{"formula": "ScHfZr₂O", "sg": "P4/mmm, #123", "xc": "DFT-r2SCAN", "V_zz(Sc) [×10²¹ V/m²]": -1.16, "scandium electric field gradient (EFG) asymmetry parameter": 0.00, "magnitude of the Sc quadrupole coupling constant [MHz]": 6.16, "highest ν_NQR(Sc) [MHz]": 1.32, "V_zz(Hf) [×10²¹ V/m²]": 2.81, "hafnium electric field gradient (EFG) asymmetry parameter": 0.00}
{"formula": "C₇H₁₄ClNO₂", "sg": "P2₁/m, #11", "xc": "r2SCAN+rVV10", "V_zz(N) [×10²¹ V/m²]": 1.53, "nitrogen electric field gradient (EFG) asymmetry parameter": 0.45, "magnitude of the N quadrupole coupling constant [MHz]": 0.758, "highest ν_NQR(N) [MHz]": 0.653, "V_zz(Cl) [×10²¹ V/m²]": -3.82, "chlorine electric field gradient (EFG) asymmetry parameter": 0.69}
{"formula": "Tl₂LaYS₄", "sg": "P2/m, #10", "xc": "r2SCAN+rVV10", "V_zz(La) [×10²¹ V/m²]": 5.94, "lanthanum electric field gradient (EFG) asymmetry parameter": 0.47, "magnitude of the La quadrupole coupling constant [MHz]": 29.6, "highest ν_NQR(La) [MHz]": 6.20, "V_zz(Y) [×10²¹ V/m²]": 2.22, "yttrium electric field gradient (EFG) asymmetry parameter": 0.04}
{"formula": "Pd2SnSb", "sg": "P-6m2", "xc": "DFT-r2SCAN", "V_zz(Sb) [×10²¹ V/m²]": 1.34, "antimony electric field gradient (EFG) asymmetry parameter": 0.00, "magnitude of the Sb quadrupole coupling constant [MHz]": 17.7, "highest ν_NQR(Sb) [MHz]": 5.30}